Calculated properties

At the r2SCAN meta-GGA level, melt-quenched amorphous iron-boron-phosphorus (71 at.% Fe, 19 at.% B and 10 at.% P) (remark: a learned potential made the glass) shows a vibrational entropy at 300 K of 2.96 k_B per atom and a zero-point energy of 50.1 meV/atom.
According to r2SCAN meta-GGA, AlInCa2 in Amm2, #38 has an energy above hull of 52 meV/atom, a cohesive energy of 2.95 eV/atom, a states at Fermi level of 0.41 per eV per atom, an unenhanced Sommerfeld coefficient of 3.88 mJ/(mol K²) and a density of 3.21 g/cm³.